ordered Mg4.5Cd0.5In [P-3m1] by PBEsol => lowest optical phonon at the zone centre (negative if imaginary) 69.04 cm⁻¹
TiB/c-BN(110) by r2SCAN => interface energy 3.01 J/m²
Cl1 Co1 O6 Se2 Sm1 [P-1] by r2SCAN+U => Curie temperature without 4f moments 3.9 K, mean field temperature without 4f moments 24 K, Curie Weiss temperature without 4f moments -17 K, magnon bandwidth 4.0 meV
hexagonal diamond Si [P63/mmc], +1.5% biaxial strain in the (0001) plane by EDIP (force field) => lowest optical phonon at the zone centre (negative if imaginary) 184.2 cm⁻¹
Au2 Ba1 Ge1 S2 Te2 [C2] by r2SCAN+rVV10 => computed band gap 0.91 eV
calcium zirconium ruthenium oxide (Ca2ZrRuO6) [P2_1/c] by r2SCAN => elastic constant (C46) -2.0 GPa
C9H9ClCuN5 [P-1] by r2SCAN+rVV10 => mean Bader basin volume (Cu) 13.2 Å³, mean Bader basin volume (C) 9.6 Å³, mean Bader basin volume (N) 12.8 Å³, mean Bader basin volume (H) 5.9 Å³, mean Bader basin volume (Cl) 30.8 Å³
lithium barium scandium bromide (LiBaScBr6) [P-31c] by r2SCAN => r2SCAN gap without the coupling 3.74 eV
manganese tantalum niobium oxide (MnTaNbO6) [P4_2nm] by r2SCAN+U shifted to the HSE06 gap => onset of direct absorption at 1 per μm 2.98 eV, computed onset above band gap 0.23 eV, onset of direct absorption at 10 per μm 3.25 eV, direct absorption at 589 nm 0.00 per μm, efficiency of an ideal solar cell 0.5 μm thick by direct absorption 4.6 %
ordered AgCd0.5Zn1.5GaS4 (010) surface [P1], outermost layer Zn2S, subsurface S, from the bulk band edges by r2SCAN => surface ionization energy 6.29 eV
platinum nickel silicide (PtNi2Si2) [P4/mbm] by OFR2 (remark: doubtful: it includes the strain energy of another functional's geometry) => formation energy -0.48 eV per atom
Fm-3m ScS(100) on Fm-3m SrO(100), fit 2 by r2SCAN+rVV10 with HSE06 band edges (remark: this method failed a lab check: a barrier's change between two metals on one substrate) => electron barrier 1.06 eV, hole barrier 3.71 eV
CaO (burnt lime) [P6_3/mmc], at 300 K by r2SCAN => frequency below which heat is carried (50%) 104 cm-1, frequency below which heat is carried (90%) 242 cm-1
Pt-Pd-Ni compound Pt3PdNi4 [Pmm2] by optPBE-vdW (remark: doubtful: it includes the strain energy of another functional's geometry) => formation energy 0.01 eV per atom
Al1 Ge1 Se1 [R-3m], at 300 K by r2SCAN+rVV10 => frequency below which heat is carried (50%) 55 cm-1, frequency below which heat is carried (90%) 119 cm-1
CsCuS4 [P212121], electrons by HSE06 + SOC => Seebeck coefficient at 300 K (doping 1e+18 per cm³) -740 μV/K, Seebeck coefficient at 300 K (doping 1e+19 per cm³) -541 μV/K, Seebeck coefficient at 300 K (doping 1e+20 per cm³) -342 μV/K, Seebeck coefficient at 300 K (doping 1e+21 per cm³) -133 μV/K